Formula & Space group & Case & Theory & Result \\
\hline
BaTh2RhIr2 & #63 & - & DFT-PBE & density 11.73 g/cm³; cohesive energy 6.54 eV/atom; states at Fermi level 0.47 per eV per atom \\
Ti$_2$Nb$_3$Ge$_3$ & No. 63 & - & DFT-r2SCAN & density 7.55 g/cm³; cohesive energy 5.65 eV/atom; states at Fermi level 0.735 per eV per atom \\
Cu3PTe4 & I-42m & -1% biaxial strain in the (100) plane & WC & density of states within about 0.2 eV of the Fermi level 0.242 states/eV per atom \\
Ag$_2$BaSnTe$_4$ & No. 23 & - & r2SCAN+rVV10 & net moment 0.00 μB/atom \\